According to LDA+U, Na2NiO3 (space group C2/m) has a cell volume V of 231.7 Å³ and a number of atoms in the cell of 24.
According to DFT-r2SCAN, SrZr4CN4 (space group R-3m) has a cell volume V (hexagonal axes, Z = 3) of 396.3 Å³ and a volume per atom of 13.21 Å³.
According to DFT-r2SCAN, Mo6AgC (space group P4/nmm) has a unit cell volume (Z = 6) of 703.7 Å³.
At the HISS level, V2Fe (space group P-3m1) shows a cell volume (Z = 2) of 70.12 Å³ and a volume per atom of 11.69 Å³.
At the DFT-r2SCAN level, TaSb2 (space group C2/m) shows a unit-cell volume (12 atoms) of 272.9 Å³.
According to SevenNet-l3i5 (machine-learned potential), strontium stannate (SrSnO3) (space group Imma) has a unit-cell volume of 275.7 Å³ and a number of formula units Z of 4.
At the r2SCAN+D4 level, antimony trifluoride (SbF3) (space group P4_2/mnm) shows a cell volume V of 264.0 Å³, a number of atoms in the cell of 16 and a volume per atom of 16.50 Å³.
According to DFT-PBE, Cd3Zn3Se2Te4 (space group P3m1) has a unit cell volume (Z = 1) of 368.5 Å³ and a volume per atom of 30.71 Å³.
According to DFT-HSE06, orthorhombic Sr2Si (space group Pnma) has a volume of the conventional unit cell of 400.6 Å³ and a number of atoms in the cell of 12.
At the GFN1-xTB (tight binding) level, ordered Ge0.2Si0.8C (space group R3m) shows a conventional cell volume (hexagonal axes) of 344.4 Å³, a number of atoms in the cell of 30 and a volume per atom of 11.48 Å³.
According to EAM (force field), Pd2Co3Pt2Ni (space group I-4m2) has a conventional cell volume of 206.6 Å³ and a number of atoms in the cell of 16.
At the DFT-r2SCAN level, TiTaCu (space group P4/nmm) shows a cell volume (Z = 2) of 92.82 Å³.
According to r2SCAN+U, Mo3ReO12 (space group Pc) has a unit cell volume of 432.0 Å³ and a number of formula units Z of 2.
At the HSEsol level, TiPt2Ga (space group P6_3/mmc) shows a cell volume of 124.5 Å³ and a number of atoms in the cell of 8.
According to DFT-r2SCAN, ordered K0.5Rb1.5LiBi (space group Pm) has a unit cell volume (8 atoms) of 324.3 Å³.
At the DFT (LDA) level, Ni6GaSi (space group P4/mmm) shows a conventional cell volume of 82.79 Å³ and a number of atoms in the cell of 8.
At the SevenNet-0 (machine-learned potential) level, ordered Sn0.5Si0.5O2 (space group P2_12_12) shows a unit-cell volume (12 atoms) of 120.2 Å³ and a volume per atom of 10.02 Å³.
At the PET-OMat-S (machine-learned potential) level, V5RuSi2 (space group P-4m2) shows a unit cell volume of 103.8 Å³ and a number of formula units Z of 1.
According to rVV10, BiSbSe2Te (space group R3m) has a unit-cell volume (hexagonal axes) of 464.4 Å³ and a number of atoms in the cell of 15.
According to PET-OMat-S+D3(BJ) (machine-learned potential), Sc3In2N5 (space group R-3m) has a volume of the conventional unit cell (hexagonal axes) of 354.2 Å³ and a number of formula units Z of 3.
At the DFT-r2SCAN level, NiCuZn (space group Imm2) shows a unit cell volume (6 atoms) of 69.48 Å³.
According to HISS, Cd3Sn3Se2Te4 (space group C2/m) has a volume of the unit cell (24 atoms) of 689.6 Å³.
At the DFT-HSE06 level, PtAlGe (space group F-43m) shows a unit cell volume (Z = 4) of 207.6 Å³.
At the DFT-r2SCAN level, W2Ga2Al7 (space group C2/m) shows a cell volume V of 352.2 Å³ and a number of formula units Z of 2.